First-principles data

Task: estimate the r²SCAN+rVV10 result for orthorhombic PtSi(011) grown on cubic Si(111).
Answer: shortest nearest-neighbor distance across the interface 2.31 Å

Task: estimate the r²SCAN+rVV10 result for tetragonal Mo5Ge3(110) grown on cubic Si(111).
Answer: shortest nearest-neighbor distance across the interface 2.33 Å

Task: estimate the r²SCAN+rVV10 result for trigonal SiO2(10-10) grown on rhombohedral AgScO2(0001).
Answer: shortest nearest-neighbor distance across the interface 1.99 Å

Task: estimate the r²SCAN+rVV10 result for orthorhombic ThS2(100) grown on cubic Si(100).
Answer: shortest nearest-neighbor distance across the interface 2.13 Å

Q: What does r²SCAN+rVV10 give for Fm-3m Co2FeAl(110) on Pbam PbZrO3(001)?
A: The shortest nearest-neighbor distance across the interface is 1.87 Å and the interfacial dipole shift is 1.67 eV.

Q: What does r²SCAN+rVV10 give for cubic HoTl(110) grown on cubic antiperovskite Ca3PN(110)?
A: The shortest nearest-neighbor distance across the interface is 2.16 Å and the interfacial dipole shift is 2.34 eV.

Task: estimate the r²SCAN+rVV10 result for tetragonal Mo2N(001) grown on cubic ScNiSb(100).
Answer: shortest nearest-neighbor distance across the interface 2.61 Å and interfacial dipole shift -0.00827 eV

Task: estimate the r²SCAN+rVV10 result for 3C-Ag(100) grown on trirutile ZnSb2O6(100).
Answer: shortest nearest-neighbor distance across the interface 2.22 Å and interfacial dipole shift -2.21 eV

Task: estimate the r²SCAN+rVV10 result for Fm-3m LaSb(100) on Pmc21 ScAlN2(010) [wurtzite (10-10)].
Answer: shortest nearest-neighbor distance across the interface 2.30 Å and interfacial dipole shift 1.54 eV

Task: estimate the r²SCAN+rVV10 result for D019 Ti3Al(20-21) grown on cubic CuI(110).
Answer: shortest nearest-neighbor distance across the interface 2.36 Å and interfacial dipole shift -0.0297 eV

Task: estimate the r²SCAN+rVV10 result for orthorhombic Ti6Ge5(011) grown on rhombohedral KTbS2(10-14).
Answer: shortest nearest-neighbor distance across the interface 2.44 Å and interfacial dipole shift 1.05 eV

Task: estimate the r²SCAN+rVV10 result for Fm-3m Ni(110) on Fm-3m ZrO2(110), fit 2.
Answer: shortest nearest-neighbor distance across the interface 1.92 Å and interfacial dipole shift 1.11 eV

Q: What does r²SCAN+rVV10 give for tetragonal Mo5Si3(110) grown on cubic InP(110)?
A: The shortest nearest-neighbor distance across the interface is 2.31 Å and the interfacial dipole shift is -0.10 eV.

Task: estimate the r²SCAN+rVV10 result for orthorhombic IrGe(011) grown on orthorhombic Rh2O3(010).
Answer: shortest nearest-neighbor distance across the interface 2.01 Å and interfacial dipole shift -1.14 eV

Task: estimate the r²SCAN+rVV10 result for cubic Fe(110) grown on half-Heusler NbFeSb(110).
Answer: shortest nearest-neighbor distance across the interface 2.44 Å and interfacial dipole shift 0.72 eV

Q: What does r²SCAN+rVV10 give for P-Ti3AlC(111) grown on monoclinic InGa3N4(010) [wurtzite (11-20)]?
A: The shortest nearest-neighbor distance across the interface is 1.99 Å and the interfacial dipole shift is 0.58 eV.

Task: estimate the r²SCAN+rVV10 result for hexagonal Sm(0001) grown on hexagonal MoS2(0001).
Answer: shortest nearest-neighbor distance across the interface 2.77 Å and interfacial dipole shift -1.47 eV

Task: estimate the r²SCAN+rVV10 result for P6322 Ni3N(0001) on F-43m AlSb(111)B, fit 2.
Answer: shortest nearest-neighbor distance across the interface 2.30 Å and interfacial dipole shift 0.494 eV

Q: What does r²SCAN+rVV10 give for cubic AuZn(100) grown on orthorhombic ScAlN2(010) [wurtzite (10-10)]?
A: The shortest nearest-neighbor distance across the interface is 1.93 Å and the interfacial dipole shift is 2.41 eV.

Task: estimate the r²SCAN+rVV10 result for cubic Ta3Al2C(110) grown on cubic CaO(100), coincidence cell 2.
Answer: shortest nearest-neighbor distance across the interface 1.94 Å and interfacial dipole shift 2.97 eV

Q: What does r²SCAN+rVV10 give for face-centered cubic Rh(100) grown on cubic KMnF3(100)?
A: The shortest nearest-neighbor distance across the interface is 2.47 Å and the interfacial dipole shift is 1.00 eV.

Q: What does r²SCAN+rVV10 give for B2 NdZn(111) grown on rhombohedral Ca2AsI(0001)?
A: The shortest nearest-neighbor distance across the interface is 3.34 Å and the interfacial dipole shift is -0.42 eV.

Task: estimate the r²SCAN+rVV10 result for Cmcm ZrSi2(021) on F-43m GaP(110).
Answer: shortest nearest-neighbor distance across the interface 2.25 Å and interfacial dipole shift 0.37 eV

Q: What does r²SCAN+rVV10 give for tetragonal MoSi2(110) grown on tetragonal La2O2Te(103), coincidence cell 4?
A: The shortest nearest-neighbor distance across the interface is 1.73 Å and the interfacial dipole shift is 1.28 eV.

Q: What does r²SCAN+rVV10 give for tetragonal NbAs(101) grown on trigonal BaZnO2(10-10)?
A: The shortest nearest-neighbor distance across the interface is 1.91 Å and the interfacial dipole shift is 2.40 eV.

Task: estimate the r²SCAN+rVV10 result for Pm-3m LuMg(100) on Cmcm InI(010).
Answer: shortest nearest-neighbor distance across the interface 2.88 Å and interfacial dipole shift -0.15 eV

Q: What does r²SCAN+rVV10 give for TiAl3-type NbGa3(112) grown on tetragonal WO3(001), coincidence cell 2?
A: The shortest nearest-neighbor distance across the interface is 1.99 Å and the interfacial dipole shift is -2.10 eV.

Q: What does r²SCAN+rVV10 give for L12 ScRh3(111) grown on monoclinic ZnSiO3(100)?
A: The shortest nearest-neighbor distance across the interface is 2.10 Å.

Task: estimate the r²SCAN+rVV10 result for tetragonal MnAl(001) grown on tetragonal InGaAs2(112) [zincblende (110)].
Answer: shortest nearest-neighbor distance across the interface 2.41 Å and interfacial dipole shift -0.59 eV

Q: What does r²SCAN+rVV10 give for SiO2(100) [I-42d] grown on rhombohedral KTbS2(10-14)?
A: The shortest nearest-neighbor distance across the interface is 2.13 Å.

Task: estimate the r²SCAN+rVV10 result for Fm-3m Co(110) on I-42d CdSnAs2(110).
Answer: shortest nearest-neighbor distance across the interface 2.40 Å and interfacial dipole shift 0.0514 eV

Task: estimate the r²SCAN+rVV10 result for cubic RhSi(100) grown on scheelite HfGeO4(001).
Answer: shortest nearest-neighbor distance across the interface 1.80 Å and interfacial dipole shift 0.704 eV